DFT results

Ag$_{2}$AlAsSe$_{4}$ (space group #82) was studied in r²SCAN+rVV10, where its energy above hull equals 127 meV/atom, its cohesive energy equals 3.29 eV/atom and its density equals 5.08 g/cm³. Within DFT-r2SCAN, LaPt$_{9}$Y$_{2}$ (space group #166) is found to have a field gradient Vzz (La) of 15.9 ×10²¹ V/m², a field gradient's asymmetry (La) of 0.00, a quadrupole coupling size (La) of 79.4 MHz, a highest NQR line (La) of 17.0 MHz, a field gradient Vzz (Y) of 1.41 ×10²¹ V/m² and a field gradient's asymmetry (Y) of 0.00. Within r²SCAN+rVV10 with HSE06 band edges, P-62m CaAgP(10-10) on P-3m1 SnS2(0001) is found to have a valence offset (film less substrate) of 2.25 eV and a conduction offset (film less substrate) of 0.11 eV. Within DFT-r2SCAN, Zn migration by the vacancy mechanism in Ga2O3 (space group C2/m) (β-phase, on Ga's site, paired with a vacancy of Ga, charge -4) (remark: The guest and the vacancy have formal charges of one sign, so they may repel, and be kept together only by the definition) is found to have a migration barrier (along [0 0 1]) of 2.06 eV, a top of the highest hop in which the guest moves of 1.14 eV, a upper bound on the migration barrier (within the (1 0 0) plane) of 2.26 eV and a upper bound on the migration barrier (in all three dimensions) of 2.28 eV.